DFT results

1T-S2Zr in P-3m1, trigonal by optB86b-vdW -> unit cell volume 67.35 Å³, number of atoms in the cell 3